{"compound": "Pmmn Cu3Al(100) on I41/amd Sn(100)", "method": "r²SCAN+rVV10", "interfacial work of separation [J/m^2]": 1.75, "minimum interfacial distance [Å]": 2.61, "ΔΦ (Cu3Al relative to Sn) [eV]": 0.89}
{"compound": "Sb2Te2Se(0001) (R-3m) on a GaGeTe(0001) (R-3m) substrate", "method": "r²SCAN+rVV10", "interfacial work of separation [J/m^2]": 0.28, "minimum interfacial distance [Å]": 4.15, "interface dipole (ID) [eV]": 0.05}
{"compound": "Y2SiO5(10-1) (C2/c) on a PrOI(001) (P4/nmm) substrate", "method": "r²SCAN+rVV10", "interfacial work of separation [J/m^2]": 0.249, "minimum interfacial distance [Å]": 3.19, "interface dipole (ID) [eV]": 0.649}
{"compound": "BaPd(010) (Cmcm) on an YB12(110) (Fm-3m) substrate, coincidence cell 2", "method": "r²SCAN+rVV10", "interfacial work of separation [J/m^2]": 2.09, "minimum interfacial distance [Å]": 2.12, "ΔΦ (BaPd relative to YB12) [eV]": -3.19}
{"compound": "P213 FeSi(100) on Pm-3m Mg3NF3(100)", "method": "r²SCAN+rVV10", "interfacial work of separation [J/m^2]": 2.19, "minimum interfacial distance [Å]": 1.99, "interface dipole (ID) [eV]": 1.74}
{"compound": "Hf2S(10-12) (P6_3/mmc) on a Hf2Si(001) (I4/mcm) substrate", "method": "r²SCAN+rVV10", "interfacial work of separation [J/m^2]": 3.29, "minimum interfacial distance [Å]": 2.62, "ΔΦ (Hf2S relative to Hf2Si) [eV]": -0.84}
{"compound": "F-43m AlAs(110) on F-43m CdS(110)", "method": "r²SCAN+rVV10", "interfacial work of separation [J/m^2]": 1.62, "minimum interfacial distance [Å]": 2.30, "interface dipole (ID) [eV]": 0.118}
{"compound": "ZrTe(10-10) (P-6m2) on a CaO(100) (Fm-3m) substrate", "method": "r²SCAN+rVV10", "remark": "this method failed a lab check: work of separation", "interfacial work of separation [J/m^2]": 0.348}
{"compound": "MgTi2O5(001) (Cmcm) on a PbS(111) (Fm-3m) substrate", "method": "r²SCAN+rVV10", "interfacial work of separation [J/m^2]": 0.48, "minimum interfacial distance [Å]": 2.48, "interface dipole (ID) [eV]": -0.52}
{"compound": "MnPt(001) (P4/mmm) on an InP(110) (F-43m) substrate", "method": "r²SCAN+rVV10", "remark": "this method failed a lab check: work of separation", "interfacial work of separation [J/m^2]": 2.31}
{"compound": "MgF2(110) (P4_2/mnm) on a C(110) (Fd-3m) substrate, coincidence cell 3", "method": "r²SCAN+rVV10", "interfacial work of separation [J/m^2]": 0.274, "minimum interfacial distance [Å]": 2.68, "interface dipole (ID) [eV]": 0.253}
{"compound": "Ta2O5(100) (C2/c) on a Te(10-10) (P3_121) substrate", "method": "r²SCAN+rVV10", "interfacial work of separation [J/m^2]": 0.298, "minimum interfacial distance [Å]": 2.84, "interface dipole (ID) [eV]": 0.300}
{"compound": "NbC(001) covered by Ca(111)", "method": "r²SCAN+rVV10", "interfacial work of separation [J/m^2]": 1.89, "adhesion work (no more than twice the surface energy of the metal) [J/m^2]": 1.12, "Young–Dupré contact angle [°]": 0, "interfacial spacing d [Å]": 2.38}
{"compound": "Fm-3m CoSi2(111) on I4/mmm Bi2O2Se(101)", "method": "r²SCAN+rVV10", "remark": "this method failed a lab check: work of separation", "interfacial work of separation [J/m^2]": 0.941}
{"compound": "MoO3(100) (Pnma) on a PbI2(0001) (P6_3mc) [4H polytype] substrate", "method": "r²SCAN+rVV10", "interfacial work of separation [J/m^2]": 0.171, "minimum interfacial distance [Å]": 3.32, "interface dipole (ID) [eV]": 0.292}
{"compound": "ZrGe2(010) (Cmcm) on a ZrW2(100) (Fd-3m) substrate", "method": "r²SCAN+rVV10", "interfacial work of separation [J/m^2]": 4.42, "minimum interfacial distance [Å]": 2.55, "ΔΦ (ZrGe2 relative to ZrW2) [eV]": 0.11}